First-principles data

At the N12 level, MgCd2Se2Te (space group Imm2) shows a conventional cell volume (12 atoms) of 355.6 Å³.
According to DFT-PBEsol, Ta₂O₅ (space group Cmmm) has a volume of the unit cell of 193.2 Å³ and a number of atoms in the cell of 14.
At the revPBE level, Bi₃CsSe₅ (space group Pnma) shows a unit-cell volume of 1292 Å³ and a number of formula units Z of 4.
According to r2SCAN+rVV10, hexagonal antiperovskite BiBa₃N has a conventional cell volume (Z = 2) of 335.0 Å³.
According to DFT-PBE, NbHfO₄ (space group P4̄m2) has a unit cell volume (6 atoms) of 65.90 Å³.
According to rVV10, SnWS2Se2 (space group P3m1) has a unit cell volume of 135.8 Å³, a number of formula units Z of 1 and a volume per atom of 22.63 Å³.
According to B3LYP, Tl₂O (space group R3̄m) (remark: it relaxed far from the starting structure) has a cell volume (hexagonal axes) of 836.5 Å³ and a number of formula units Z of 6.
At the DFT-PBEsol level, Ga₅PAs₂Sb₂ (space group I4̄m2) shows a unit cell volume of 487.0 Å³ and a number of formula units Z of 2.
At the DFT (LDA) level, Pb₂Ge₃SeTe₄ (space group Imm2) shows a volume of the unit cell of 553.5 Å³ and a number of formula units Z of 2.
According to DFT (LDA), Hg2PbSnS4 (space group Cmmm) has a unit cell volume of 346.7 Å³, a number of atoms in the cell of 16 and a volume per atom of 21.67 Å³.
According to DFT-r2SCAN, Sr2YSnN3 (space group P21/m) has a unit cell volume of 516.6 Å³ and a number of formula units Z of 4.
According to DFT-PBEsol, Ni₃NCl₃ (space group Pm3̄m) has a unit-cell volume (Z = 1) of 91.23 Å³ and a volume per atom of 13.03 Å³.
According to DFT-r2SCAN, Al₃TiB₈ (space group P6/mmm) has a unit cell volume (12 atoms) of 101.5 Å³.
According to DFT-r2SCAN, Na2AgBiO4 (space group P2/c) has a unit cell volume of 215.8 Å³ and a number of formula units Z of 2.
According to r2SCAN+rVV10, RhRu6 (space group R-3m) has a volume of the conventional unit cell (hexagonal axes) of 282.7 Å³ and a number of formula units Z of 3.
At the DFT-r2SCAN level, Lu3Co11B4 (space group P6/mmm) shows a unit cell volume of 206.8 Å³ and a number of atoms in the cell of 18.